Crystal; Space group; Method; Remark; Result; measured
Na2GeTeS4; I-4; hybrid DFT (HSE06); -; "calculated smallest direct band-gap energy Eg,dir 2.72 eV; calculated band gap with SOC 2.58 eV; calculated Eg^dir (with SOC) 2.64 eV"; -
ordered Rb1.5K0.5CdH4; P-3m1; hybrid DFT (HSE06); -; "calculated smallest direct band-gap energy Eg,dir 5.07 eV; calculated band gap with SOC 4.76 eV"; -
CsIBr2; R-3m; hybrid DFT (HSE06); -; "calculated smallest direct band-gap energy Eg,dir 3.47 eV; calculated band gap with SOC 2.88 eV; calculated Eg^dir (with SOC) 3.21 eV"; -
K4Na2TeO6; P21/c; hybrid DFT (HSE06); -; calculated smallest direct band-gap energy Eg,dir 4.25 eV; -
ZnTeO4; P21/c; hybrid DFT (HSE06); -; calculated smallest direct band-gap energy Eg,dir 2.51 eV; -
La2GdScRuI5; P1; hybrid DFT (HSE06); -; calculated smallest direct band-gap energy Eg,dir 0.47 eV; -
AgSeO4; P-1; hybrid DFT (HSE06); -; calculated smallest direct band-gap energy Eg,dir 2.11 eV; -
MnNb3O8; Cm; hybrid DFT (HSE06); -; calculated smallest direct band-gap energy Eg,dir 0.81 eV; -
C22H24N6O12Zn2; P-1; hybrid DFT (HSE06); -; "calculated smallest direct band-gap energy Eg,dir 4.96 eV; calculated band gap with SOC 4.96 eV"; -
NaSr4B3N6; Im-3m; hybrid DFT (HSE06); -; "calculated smallest direct band-gap energy Eg,dir 3.99 eV; calculated band gap with SOC 3.11 eV"; -
CuAu-I Ga0.5Al0.5As; -; r2SCAN+rVV10; -; calculated smallest direct band-gap energy Eg,dir 1.55 eV; -
KGaThBr6; P-31c; hybrid DFT (HSE06); -; "calculated smallest direct band-gap energy Eg,dir 4.50 eV; calculated band gap with SOC 4.43 eV; calculated Eg^dir (with SOC) 4.43 eV"; -
barite-type PbSO4; -; vdW-DF3-opt2; -; calculated smallest direct band-gap energy Eg,dir 4.34 eV; -
Ag4HgGe2S7; Cc; hybrid DFT (HSE06); -; calculated smallest direct band-gap energy Eg,dir 1.68 eV; -
LiTlY2Cl8; P2/m; hybrid DFT (HSE06); -; "calculated smallest direct band-gap energy Eg,dir 4.38 eV; calculated band gap with SOC 3.99 eV; calculated Eg^dir (with SOC) 4.36 eV"; -
C2H20CuLi2N6O22P6; P-1; hybrid DFT (HSE06); -; calculated smallest direct band-gap energy Eg,dir 4.11 eV; -
BaNd2ZnS5; I4/mcm; hybrid DFT (HSE06); 4f levels left out; calculated smallest direct band-gap energy Eg,dir 2.07 eV; -
PdH2Br6; C2/c; hybrid DFT (HSE06); -; "calculated smallest direct band-gap energy Eg,dir 1.74 eV; calculated band gap with SOC 1.69 eV"; -
Li2CaI4; Cmmm; hybrid DFT (HSE06); -; calculated smallest direct band-gap energy Eg,dir 4.83 eV; -
ordered In0.5Al0.5I2; P21/m; hybrid DFT (HSE06); -; "calculated smallest direct band-gap energy Eg,dir 3.45 eV; calculated band gap with SOC 3.33 eV; calculated Eg^dir (with SOC) 3.33 eV"; -
SrGd2F8; C2/m; hybrid DFT (HSE06); -; calculated smallest direct band-gap energy Eg,dir 9.25 eV; -
Li5InS4; P21/m; hybrid DFT (HSE06); -; calculated smallest direct band-gap energy Eg,dir 3.53 eV; -
pyrochlore La2Sn2O7; -; hybrid DFT (HSE06); -; calculated smallest direct band-gap energy Eg,dir 4.40 eV; optical gap = 3.93 eV (cubic, hydrothermal powder, 13 nm crystallites, from absorption edge, UV-vis diffuse reflectance)
LuBi3O6; R-3; hybrid DFT (HSE06); -; "calculated smallest direct band-gap energy Eg,dir 3.94 eV; calculated band gap with SOC 3.41 eV"; -
La4Bi2O9; P1; hybrid DFT (HSE06); -; "calculated smallest direct band-gap energy Eg,dir 3.82 eV; calculated band gap with SOC 3.47 eV; calculated Eg^dir (with SOC) 3.68 eV"; -
Rb3AgMn2Br8; P-3m1; hybrid DFT (HSE06); -; calculated smallest direct band-gap energy Eg,dir 3.71 eV; -
MnGe2Te2F2; P-4m2; hybrid DFT (HSE06); -; "calculated smallest direct band-gap energy Eg,dir 1.81 eV; calculated band gap with SOC 0.66 eV"; -
FeOBr; P3m1; r2SCAN+U+rVV10; -; calculated smallest direct band-gap energy Eg,dir 1.14 eV; -
SnGeTe2; Pm; hybrid DFT (HSE06); -; "calculated smallest direct band-gap energy Eg,dir 0.25 eV; calculated band gap with SOC 0.12 eV; calculated Eg^dir (with SOC) 0.12 eV"; -
Na2CuP; Cmcm; hybrid DFT (HSE06); -; "calculated smallest direct band-gap energy Eg,dir 1.49 eV; calculated band gap with SOC 1.32 eV"; -
Cs2RbCmF6; Fm-3m; hybrid DFT (HSE06); -; "calculated smallest direct band-gap energy Eg,dir 5.52 eV; calculated band gap with SOC 4.74 eV"; -
pyrite-type CdS2; -; hybrid DFT (HSE06); -; "calculated smallest direct band-gap energy Eg,dir 2.50 eV; calculated band gap with SOC 2.21 eV"; -